Task: estimate the DFT-r2SCAN result for La2Pt5Cu5 (Pmmm).
Answer: elastic constant C44 59.8 GPa, elastic constant C55 55.8 GPa and elastic constant C66 61.7 GPa

Task: estimate the PET-OMat-S (machine-learned potential) result for W2MoGeC4 (P3m1).
Answer: frequency of the lowest Γ-point optical mode (negative values denote imaginary frequencies) 40.37 cm⁻¹

Task: estimate the r²SCAN+rVV10 result for CsI2 (I4/mmm).
Answer: main component Vzz of the EFG tensor at Cs 2.12 ×10²¹ V/m², EFG asymmetry parameter η at the Cs site 0.00, Cs quadrupolar coupling constant CQ (absolute value) 0.176 MHz and highest-frequency Cs NQR line 0.038 MHz

Task: estimate the DFT-r2SCAN result for Zr2Ir5Al (Pbam).
Answer: dNN(Ir–Al) 2.61 angstrom and dNN(Zr–Ir) 2.74 angstrom

Q: What does DFT-r2SCAN give for Mg4AgIn5 (P4/mmm)?
A: The N(EF) is 0.33 per eV per atom.

Q: What does r²SCAN+U give for MgNiSiO4 (Pnma)?
A: The conduction-band effective mass is 8.20 m_e.

Q: What does DFT-r2SCAN give for a chemically disordered alloy of Gd2Ti1.75Sn0.25O7 (Fd-3m)?
A: The avg. NN spacing (Ti–O) is 1.97 angstrom and the avg. NN spacing (Sn–O) is 2.05 angstrom.

Q: What does DFT-r2SCAN give for a neutral Se vacancy in Y4TeSe2 (R-3m) (28-atom cell, from the pure elements)?
A: The E_form is 4.58 eV.